According to SevenNet-l3i5 (machine-learned potential), Cu5Ag2Ni (space group Cm, monoclinic) has a volume of the unit cell (16 atoms) of 215.1 Å³.